{"compound": "C9H14Cl3HgN", "space_group": "#40", "method": "r2SCAN+rVV10", "energy above hull [meV/atom]": 135, "cohesive energy [eV/atom]": 4.21, "density [g/cm³]": 2.30, "formation energy with spin-orbit coupling [eV/atom]": -0.221}
{"compound": "Ga5N2P2As", "space_group": "Imm2", "system": "+1% uniaxial strain along [010]", "method": "DFT (r2SCAN)", "volume [Å³/atom]": 17}
{"compound": "YMnInSe3", "space_group": "Cmcm", "method": "hybrid DFT (HSE06)", "computed band gap [eV]": 2.0}
{"compound": "Al1 Au2 Ca1 Ga1", "space_group": "#119", "method": "DFT (r2SCAN)", "density of states within about 0.2 eV of the Fermi level [states/eV per atom]": 0.443}
{"compound": "Cu1 S8 Sn4", "space_group": "#216", "method": "r2SCAN+rVV10", "energy of formation [eV/atom]": -0.5}
{"compound": "As2 Ca2 Pd5", "space_group": "#123", "method": "DFT (r2SCAN)", "net moment [μB/atom]": 0.0}
{"compound": "La6 P3 S2 Se1", "space_group": "#12", "method": "r2SCAN+rVV10", "absorption of a small sphere in water (400 to 700 nm) [μm²/μm³]": 8.5, "absorption of a small sphere in water (700 to 1350 nm) [μm²/μm³]": 26}
{"compound": "ordered W0.5Mo0.5O3", "space_group": "#38", "method": "DFT (r2SCAN)", "electron Frohlich coupling": 1.87, "electron polaron binding [meV]": 144, "hole Frohlich coupling": 3.58, "hole polaron binding [meV]": 286, "mean longitudinal polar phonon [meV]": 77}
{"compound": "Au1 Rh1 Sr2", "space_group": "#11", "method": "DFT (r2SCAN)", "absorption of a small sphere in water (400 to 700 nm) [μm²/μm³]": 20, "absorption of a small sphere in water (700 to 1350 nm) [μm²/μm³]": 6.2}
{"compound": "kononovite (NaMg(SO4)F)", "system": "(130)-oriented surface, terminated by 2 O over OF", "method": "DFT (r2SCAN)", "outer atoms move out from slab middle (O) [Å]": -0.11}
{"compound": "Sr4O3F2", "space_group": "C2/m", "method": "DFT (r2SCAN)", "elastic constant (C44) [GPa]": 23.8, "elastic constant (C55) [GPa]": 23.2, "elastic constant (C66) [GPa]": 41.1, "elastic constant (C15) [GPa]": -7.8, "elastic constant (C25) [GPa]": -5.4, "elastic constant (C35) [GPa]": -5.0}
{"compound": "As1 Cd2 Ge2 P3", "space_group": "#5", "method": "an optimally tuned hybrid (PBE-based, with a spin-orbit correction)", "computed excess of the least direct gap over the band gap, by the optimally tuned hybrid [eV]": 0.00}
{"compound": "In1 Rb2 S4 Sc1", "space_group": "#164", "method": "DFT-PBEsol", "static permittivity": 14}
{"compound": "Al1 B2 Co5 Fe2", "space_group": "#127", "method": "DFT (r2SCAN)", "electrons per atom (filled shells, Fe 3d)": 6.5, "band centre from the Fermi level (filled shells, Fe 3d) [eV]": -3.58, "electrons per atom (filled shells, Co 3d)": 7.9, "band centre from the Fermi level (filled shells, Co 3d) [eV]": -2.36, "electrons per atom (filled shells, Al 3p)": 2.5, "band centre from the Fermi level (filled shells, Al 3p) [eV]": -4.12}
{"compound": "Rh2 S1 Te3 Y6", "space_group": "#12", "method": "r2SCAN+rVV10", "states at the Fermi level per eV per atom of its element (Y 4d)": 0.75, "states at the Fermi level per eV per atom of its element (Rh 4d)": 0.13, "states at the Fermi level per eV per atom of its element (Te 5s)": 0.009, "states at the Fermi level per eV per atom of its element (Te 5p)": 0.12, "states at the Fermi level per eV per atom of its element (S 3p)": 0.069}
{"compound": "KCm(NH2)4", "space_group": "#15", "method": "DFT (r2SCAN)", "sizes of spin moments (with spin-orbit coupling, Cm) [μB]": 6.28}